Computed values

* tetragonal CdCu2GeSe4, ε_biax = -1.2% in the (001) plane: PET-OMAD-S (machine-learned potential) lowest q = 0 optical phonon frequency ν_opt (minus sign if imaginary) 47.12 1/cm
* TiRh7 (space group Fm-3m): SevenNet-l3i5 (machine-learned potential) lowest q = 0 optical phonon frequency ν_opt (minus sign if imaginary) 46.33 1/cm
* strontium magnesium phosphide (SrMg2P2) (space group I4/mmm): MACE-MPA-0 (machine-learned potential) lowest q = 0 optical phonon frequency ν_opt (minus sign if imaginary) 27.65 1/cm
* TiP2O6F2 (space group P-3m1): r2SCAN+D3(BJ) lowest q = 0 optical phonon frequency ν_opt (minus sign if imaginary) -54.82 1/cm
* Hf-Pt-Ga compound HfPt2Ga (space group P63/mmc), lattice fixed to that of TiPt2Ga: HSE06 lowest q = 0 optical phonon frequency ν_opt (minus sign if imaginary) 69.56 1/cm
* MoO2 (space group R3m): rVV10 lowest q = 0 optical phonon frequency ν_opt (minus sign if imaginary) 447.5 1/cm
* lutetium zirconium indium oxide (Lu2ZrInO) (space group P4/mmm): MACE-MPA-0 (machine-learned potential) lowest q = 0 optical phonon frequency ν_opt (minus sign if imaginary) 69.69 1/cm
* Mg2Bi2O7 (space group C2/m): MACE-MPA-0 (machine-learned potential) lowest q = 0 optical phonon frequency ν_opt (minus sign if imaginary) -88.69 1/cm
* MnReB8 (space group P2/m): PET-OMat-S (machine-learned potential) lowest q = 0 optical phonon frequency ν_opt (minus sign if imaginary) 219.4 1/cm
* HfMoV4 (space group F-43m): r²SCAN lowest q = 0 optical phonon frequency ν_opt (minus sign if imaginary) 165.2 1/cm
* InAl3N4 (space group P3m1), +3% uniaxial strain along [0001]: PBEsol lowest q = 0 optical phonon frequency ν_opt (minus sign if imaginary) 94.14 1/cm, κ_l,avg (300 K) 86.55 W m-1 K-1, in-plane (⊥ c) lattice thermal conductivity at 300 K 109.4 W m-1 K-1, lattice thermal conductivity parallel to c (300 K) 40.85 W m-1 K-1, mean κ_lat of the monoisotopic crystal at T = 300 K 86.98 W m-1 K-1
* YPt2Al3 (space group P6/mmm): r²SCAN lowest q = 0 optical phonon frequency ν_opt (minus sign if imaginary) 98.53 1/cm